Calculated properties

When EuZn2Ga2 (P4/nmm) is calculated with PET-OMat-S (machine-learned potential), the unit cell volume (10 atoms) is 200.1 Å³.
When 1T-tin(IV) selenide is calculated with PBE+D3(BJ), the unit cell volume (3 atoms) is 76.38 Å³.
When Mo4CoSi (I422) is calculated with GAM, the unit cell volume is 169.0 Å³ and the number of atoms in the cell is 12.
We ran PET-OMat-S (machine-learned potential) on InI (indium monoiodide) (Cmcm) and found that its unit cell volume is 312.5 Å³ and its number of atoms in the cell is 8.
We ran r²SCAN on Ni7Ir (P4/mmm) (remark: doubtful) and found that its unit cell volume (8 atoms) is 89.68 Å³.
When Ag4AuCuSn2 (Amm2) is calculated with PBEsol, the unit cell volume (16 atoms) is 281.6 Å³.
When mackinawite (ferrous sulfide) is calculated with rVV10, the unit cell volume is 65.55 Å³ and the number of formula units Z is 2.
We ran r²SCAN on KTh2P3 (P-3m1) and found that its unit cell volume (6 atoms) is 172.8 Å³ and its volume per atom is 28.80 Å³.
When fluorite cadmium(II) fluoride is calculated with WC, the unit cell volume (12 atoms) is 156.0 Å³.
We ran vdW-DF on 4H-gold and found that its unit cell volume (4 atoms) is 75.29 Å³.
When RbIn2TlSe4 (P-6m2) is calculated with SevenNet-0 (machine-learned potential), the unit cell volume is 233.5 Å³ and the number of atoms in the cell is 8.
We ran PBE+D3(BJ) on MgLiSn (F-43m) and found that its unit cell volume is 259.0 Å³ and its number of formula units Z is 4.
When In3Ga4P2As5 (R3m) is calculated with r²SCAN, the unit cell volume (hexagonal axes) is 1026 Å³ and the number of atoms in the cell is 42.
When Al4Si (I4/mmm) is calculated with vdW-DF-cx, the unit cell volume (10 atoms) is 159.2 Å³.
We ran r2SCAN+rVV10 on SrO4 (strontium superoxide) (P2/m) and found that its unit cell volume (Z = 1) is 72.46 Å³.
We ran PBE on PbScO3 (Pm-3m) and found that its unit cell volume is 71.42 Å³, its number of atoms in the cell is 5 and its volume per atom is 14.28 Å³.